Formula	Symmetry	Case	Theory	Remark	Calculated band gap [eV]
cobalt platinum nickel silicide (CoPtNiSi3)	Pmm2	uniaxial strain ∥ [100]: -3.6%	DFT (LDA)	-	0.00
RbGaGeBrCl5	P1	-	TPSSh	-	3.63
intermetallic Ba2MgAu	R3m	-	r2SCAN+SOC	-	0.00
cesium platinum oxide (Cs3PtO4)	I4/mmm	(100) surface, 16.8 Å thick	SOGGA	-	0.00
breithauptite (nickel antimonide)	P63/mmc	-	r2SCAN+rVV10	-	0.00
YNbP2	R-3m	on the lattice of YHfP2	DFT (PBEsol)	-	0.00
cesium silver molybdenum chloride (Cs2AgMoCl6)	R-3m	-	r2SCAN+U+rVV10	-	2.98
KNbO3 (potassium niobate)	Amm2	sheared by +2.25% between the [001] and [100] axes	hybrid DFT (HSE06)	-	3.53
NaYO2 (sodium yttrium oxide)	C2/c	-	hybrid DFT (HSE06)	-	5.96
magnesium scandium sulfide (MgScS2)	R-3m	-	hybrid DFT (HSE06)	-	0.00
BaSr2Bi2	P-3m1	-	hybrid DFT (HSE06)	-	0.90
Sn2P2Te5	P-3m1	-	sX-LDA	doubtful: the gap is so narrow that the bands may be crossed or inverted	0.14